DFT results

Task: estimate the PBE result for a layer of ZrN (thickness 2 nm) with Cl atoms along the Σ = 5 (210) CSL boundaries.
Answer: energy of solution of a Cu atom 0.866 eV and copper migration energy 1.17 eV

Q: What does PBE give for 2 nm thick TiN with Σ5(210) grain boundaries decorated with both Sc and C?
A: The energy of solution of a Cu atom is 0.844 eV and the copper migration energy is 0.853 eV.